{"compound": "RbLaMgSe3", "space_group": "Cmcm", "method": "r2SCAN+rVV10", "band centre from the valence band top (filled shells, Se 4p) [eV]": -1.26}
{"compound": "TlSrMnI5", "space_group": "C2/c, no. 15", "method": "r2SCAN+U+rVV10", "band centre from the valence band top (filled shells, I 5p) [eV]": -1.14}
{"compound": "ordered In0.5Al0.5PS4", "space_group": "P222, no. 16", "method": "r2SCAN+rVV10", "band centre from the valence band top (filled shells, S 3p) [eV]": -2.43}
{"compound": "NaHgInCl6", "space_group": "P-31c, no. 163", "method": "r2SCAN+rVV10", "band centre from the valence band top (filled shells, Cl 3p) [eV]": -1.48}
{"compound": "TlCoCl4", "space_group": "P-1, no. 2", "method": "r2SCAN+U+rVV10", "band centre from the valence band top (filled shells, Cl 3p) [eV]": -1.95}
{"compound": "KSn5Br11", "space_group": "C2/m, no. 12", "method": "r2SCAN+rVV10", "band centre from the valence band top (filled shells, Br 4p) [eV]": -2.31}
{"compound": "CsLiPuBr6", "space_group": "P-31c, no. 163", "method": "r2SCAN+U", "band centre from the valence band top (filled shells, Br 4p) [eV]": -1.00}
{"compound": "MnGa2Cl8", "space_group": "Pc", "method": "r2SCAN+U+rVV10", "band centre from the valence band top (filled shells, Cl 3p) [eV]": -1.98}
{"compound": "CsLi2LaI6", "space_group": "R-3, no. 148", "method": "r2SCAN+rVV10", "band centre from the valence band top (filled shells, I 5p) [eV]": -1.05}
{"compound": "GaCrTe3", "space_group": "Pnma, no. 62", "method": "r2SCAN+rVV10", "band centre from the valence band top (filled shells, Te 5s) [eV]": -11.21, "electrons per atom (filled shells, Te 5p)": 4.3, "band centre from the valence band top (filled shells, Te 5p) [eV]": -2.71}
{"compound": "cubic ZnIn2S4", "method": "r²SCAN", "band centre from the valence band top (filled shells, S 3p) [eV]": -2.09}
{"compound": "CsGeVCl6", "space_group": "P312, no. 149", "method": "r2SCAN+U+rVV10", "band centre from the valence band top (filled shells, V 3d) [eV]": -2.37, "electrons per atom (filled shells, Cl 3p)": 5.5, "band centre from the valence band top (filled shells, Cl 3p) [eV]": -3.02}